Computed values

Q: What does r2SCAN give for hcp Au (P63/mmc)?
A: The Re(ε) at 633 nm is -8.4 and the absorptive part ε$_2$ of the complex permittivity for 633 nm light is 3.0.

Task: estimate the r2SCAN result for La2Pt4InAl3 (P-4m2).
Answer: Re(ε) at 633 nm -5.9 and absorptive part ε$_2$ of the complex permittivity for 633 nm light 12

Q: What does r2SCAN give for Ba$_4$ScNb$_3$O$_{12}$ (Im-3m, cubic)?
A: The Re(ε) at 633 nm is 1.9 and the absorptive part ε$_2$ of the complex permittivity for 633 nm light is 0.35.

Q: What does r2SCAN give for Ca4LaAg5 (P4/mmm)?
A: The Re(ε) at 633 nm is -6.1 and the absorptive part ε$_2$ of the complex permittivity for 633 nm light is 9.0.

Task: estimate the r2SCAN result for Pt$_6$Zn$_5$Ga (Immm, orthorhombic).
Answer: Re(ε) at 633 nm -4.9 and absorptive part ε$_2$ of the complex permittivity for 633 nm light 13

Q: What does r2SCAN give for Co2Rh3 (C2/m)?
A: The Re(ε) at 633 nm is -23 and the absorptive part ε$_2$ of the complex permittivity for 633 nm light is 31.

Task: estimate the r2SCAN result for Sc$_7$Zr$_2$ (P-31m, trigonal).
Answer: Re(ε) at 633 nm -1.8 and absorptive part ε$_2$ of the complex permittivity for 633 nm light 16

Q: What does r2SCAN give for DyPt8P2 (C2/m)?
A: The Re(ε) at 633 nm is -3.0 and the absorptive part ε$_2$ of the complex permittivity for 633 nm light is 22.

Task: estimate the r2SCAN result for BaCuIn$_3$ (I4mm, tetragonal).
Answer: Re(ε) at 633 nm -5.7 and absorptive part ε$_2$ of the complex permittivity for 633 nm light 15

Q: What does r2SCAN give for Ca$_3$Cu$_3$Zn (Cmcm, orthorhombic)?
A: The Re(ε) at 633 nm is -13 and the absorptive part ε$_2$ of the complex permittivity for 633 nm light is 9.0.

Q: What does r2SCAN give for Ni$_9$AlSb$_2$ (P4/mmm, tetragonal)?
A: The Re(ε) at 633 nm is -13 and the absorptive part ε$_2$ of the complex permittivity for 633 nm light is 24.

Task: estimate the r2SCAN result for Ti2ReZn (P4/mmm).
Answer: Re(ε) at 633 nm 11 and absorptive part ε$_2$ of the complex permittivity for 633 nm light 20